Within r2SCAN, Ag2GeIn2S6 in No. 9 is found to have a distance to the convex hull of 0.0 meV per atom, a crystal binding energy relative to isolated atoms of 3.45 eV atom⁻¹ and a theoretical density of 4.54 g/cm³. When it is measured, the density is 4.653 g/cm³ (monoclinic, calculated from X-ray cell).
C22H14O3 in No. 9 was studied in r²SCAN+rVV10, where its distance to the convex hull equals 271 meV per atom, its crystal binding energy relative to isolated atoms equals 5.45 eV atom⁻¹ and its theoretical density equals 1.45 g/cm³.
Ca6RuN5 in Cmcm was studied in r2SCAN, where its distance to the convex hull equals 43 meV per atom, its crystal binding energy relative to isolated atoms equals 4.43 eV atom⁻¹ and its theoretical density equals 3.26 g/cm³.
La2MoO6 in No. 142 was studied in r2SCAN, where its distance to the convex hull equals 0.0 meV per atom, its crystal binding energy relative to isolated atoms equals 6.57 eV atom⁻¹ and its theoretical density equals 5.78 g/cm³.
Within r²SCAN+rVV10, Cl5Nd3S2 in No. 14 (remark: 4f levels left out) is found to have a distance to the convex hull of 0.0 meV per atom and a theoretical density of 4.48 g/cm³.
Within r²SCAN+rVV10, AlRb3Sb2 in No. 72 is found to have a distance to the convex hull of 3 meV per atom, a crystal binding energy relative to isolated atoms of 2.52 eV atom⁻¹, a theoretical density of 3.62 g/cm³ and a DFT+SOC formation energy of -0.551 eV atom⁻¹.
Rb3Tl3BaI8 in R-3m was studied in r²SCAN+rVV10, where its distance to the convex hull equals 42 meV per atom, its crystal binding energy relative to isolated atoms equals 2.91 eV atom⁻¹, its theoretical density equals 4.63 g/cm³ and its DFT+SOC formation energy equals -1.310 eV atom⁻¹.
Within r2SCAN, MnN3Sr3 in No. 63 is found to have a distance to the convex hull of 16 meV per atom, a crystal binding energy relative to isolated atoms of 4.15 eV atom⁻¹ and a theoretical density of 4.77 g/cm³.
Within r2SCAN, O6Sc3Y in No. 11 is found to have a distance to the convex hull of 42 meV per atom, a crystal binding energy relative to isolated atoms of 7.15 eV atom⁻¹ and a theoretical density of 4.61 g/cm³.
K3Pm3Se8Th in No. 166 was studied in r²SCAN+rVV10 (remark: 4f levels left out), where its distance to the convex hull equals 24 meV per atom, its theoretical density equals 4.88 g/cm³ and its DFT+SOC formation energy equals -2.007 eV atom⁻¹.
Within r²SCAN+rVV10, Al2Cl2STe in No. 8 is found to have a distance to the convex hull of 59 meV per atom, a crystal binding energy relative to isolated atoms of 3.88 eV atom⁻¹, a theoretical density of 2.83 g/cm³ and a DFT+SOC formation energy of -1.262 eV atom⁻¹.
Within r2SCAN, KLiMnS2 in I-4m2 is found to have a distance to the convex hull of 0.0 meV per atom, a crystal binding energy relative to isolated atoms of 3.70 eV atom⁻¹ and a theoretical density of 2.57 g/cm³.
Within r²SCAN+U, BaF7TiZn in No. 14 is found to have a distance to the convex hull of 3 meV per atom and a theoretical density of 4.75 g/cm³.
6H-cadmium(II) iodide in No. 156 was studied in r²SCAN+rVV10, where its distance to the convex hull equals 0.0 meV per atom, its crystal binding energy relative to isolated atoms equals 2.12 eV atom⁻¹, its theoretical density equals 5.65 g/cm³ and its DFT+SOC formation energy equals -0.696 eV atom⁻¹. Experiment gives CdI2 (phase not stated) a cohesive energy of 126.4 kcal/mol (298 K) and a formation enthalpy of -0.705 eV/atom (298 K). Experiment gives CdI2 (α) a density of 5.67 g/cm³.
C18H16BrNO2 in No. 2 was studied in r²SCAN+rVV10, where its distance to the convex hull equals 184 meV per atom, its crystal binding energy relative to isolated atoms equals 5.10 eV atom⁻¹ and its theoretical density equals 1.62 g/cm³.
Fe2V2O7 in C2/m was studied in r²SCAN+U, where its distance to the convex hull equals 33 meV per atom and its theoretical density equals 3.99 g/cm³.
Within r2SCAN, Ca2O6PaTm in No. 146 (remark: 4f levels left out) is found to have a distance to the convex hull of 40 meV per atom and a theoretical density of 6.56 g/cm³.
Within r²SCAN+rVV10, Cl6CsNaTh in No. 163 is found to have a distance to the convex hull of 58 meV per atom, a crystal binding energy relative to isolated atoms of 4.22 eV atom⁻¹, a theoretical density of 3.04 g/cm³ and a DFT+SOC formation energy of -2.424 eV atom⁻¹.
CaO8P2Si in No. 12 was studied in r2SCAN, where its distance to the convex hull equals 17 meV per atom, its crystal binding energy relative to isolated atoms equals 5.81 eV atom⁻¹ and its theoretical density equals 3.25 g/cm³.
Within r²SCAN+rVV10, BiCdRbTe3 in No. 11 is found to have a distance to the convex hull of 5 meV per atom, a crystal binding energy relative to isolated atoms of 2.69 eV atom⁻¹, a theoretical density of 5.81 g/cm³ and a DFT+SOC formation energy of -0.611 eV atom⁻¹.
Within r²SCAN+rVV10, C7H7CuNO6 in No. 15 is found to have a distance to the convex hull of 157 meV per atom, a crystal binding energy relative to isolated atoms of 4.99 eV atom⁻¹ and a theoretical density of 2.24 g/cm³.
CsNaNbF6 in P-31c was studied in r2SCAN, where its distance to the convex hull equals 33 meV per atom, its crystal binding energy relative to isolated atoms equals 4.71 eV atom⁻¹ and its theoretical density equals 3.24 g/cm³.
Er2Li3ScSe6 in No. 12 was studied in r2SCAN (remark: 4f levels left out), where its distance to the convex hull equals 4 meV per atom and its theoretical density equals 5.50 g/cm³.
sodium peroxydisulfate in No. 2 was studied in r2SCAN, where its distance to the convex hull equals 74 meV per atom, its crystal binding energy relative to isolated atoms equals 4.10 eV atom⁻¹ and its theoretical density equals 2.58 g/cm³. As measured, it has a density of 2.4 g/cm³ (298 K).
Ca3CdF8 in Pm-3m was studied in r2SCAN, where its distance to the convex hull equals 2 meV per atom, its crystal binding energy relative to isolated atoms equals 5.00 eV atom⁻¹ and its theoretical density equals 4.00 g/cm³.
Within r²SCAN+U, BiF6MnTl in No. 163 is found to have a distance to the convex hull of 94 meV per atom, a theoretical density of 5.55 g/cm³ and a DFT+SOC formation energy of -2.420 eV atom⁻¹.
Mg3PoSe2 in Cc was studied in r²SCAN+rVV10, where its distance to the convex hull equals 36 meV per atom, its crystal binding energy relative to isolated atoms equals 3.41 eV atom⁻¹, its theoretical density equals 4.18 g/cm³ and its DFT+SOC formation energy equals -1.152 eV atom⁻¹.
Within r²SCAN+U, AgBiCoF6 in No. 163 is found to have a distance to the convex hull of 97 meV per atom, a theoretical density of 5.89 g/cm³ and a DFT+SOC formation energy of -2.059 eV atom⁻¹.
Within r2SCAN, Ca4Nb2O9 in No. 1 is found to have a distance to the convex hull of 23 meV per atom, a crystal binding energy relative to isolated atoms of 6.34 eV atom⁻¹ and a theoretical density of 4.22 g/cm³.
Within r²SCAN+rVV10, Au2GeTe2 in No. 14 is found to have a distance to the convex hull of 109 meV per atom, a crystal binding energy relative to isolated atoms of 3.29 eV atom⁻¹, a theoretical density of 8.36 g/cm³ and a DFT+SOC formation energy of 0.056 eV atom⁻¹.
Within r²SCAN+rVV10, InOF-1 (C16H8In2O10) is found to have a distance to the convex hull of 179 meV per atom, a crystal binding energy relative to isolated atoms of 5.51 eV atom⁻¹ and a theoretical density of 1.31 g/cm³.
Within r2SCAN, monoclinic double perovskite HoO6Sr2Ta (remark: 4f levels left out) is found to have a distance to the convex hull of 0.0 meV per atom, a theoretical density of 7.32 g/cm³ and a DFT+SOC formation energy of -3.479 eV atom⁻¹.